Computed values

CsCu3O2 (space group P-3m1), at 300 K by r2SCAN -> frequency below which phonons contribute 50% of κL in 100 nm grains 61 cm⁻¹, frequency below which phonons contribute 90% of κL in 100 nm grains 178 cm⁻¹
Ba2GdInSe5 (space group Cmc2_1), at 600 K by r2SCAN+rVV10 -> frequency below which phonons contribute 50% of κL in 100 nm grains 41 cm⁻¹, frequency below which phonons contribute 90% of κL in 100 nm grains 93 cm⁻¹